ordered Zr0.25Ti0.75 (space group Pmmn, No. 59) was studied in r2SCAN meta-GGA, where its electric field gradient Vzz at Zr equals 4.68 ×10²¹ V/m², its η of the EFG at Zr equals 0.07, its abs(CQ) for Zr equals 19.9 MHz and its max. NQR freq. (Zr) equals 5.97 MHz. Ba2LaNbO6 (space group R-3, No. 148) was studied in r2SCAN meta-GGA, where its electric field gradient Vzz at O equals -1.44 ×10²¹ V/m², its η of the EFG at O equals 0.73, its abs(CQ) for O equals 0.889 MHz and its max. NQR freq. (O) equals 0.246 MHz.